Calculated properties

Within r2SCAN with the coupling to phonons, Zr6N5 in C2/m is found to have a Sommerfeld coefficient γ in r2SCAN of 14.90 mJ/(mol K²).